Computed values

DFT-PBEsol predicts that orthorhombic ordered Hf$_{0.5}$Ti$_{0.5}$O$_2$ (P2$_1$2$_1$2) has a unit cell volume of 133.2 Å³ and a number of atoms in the cell of 12.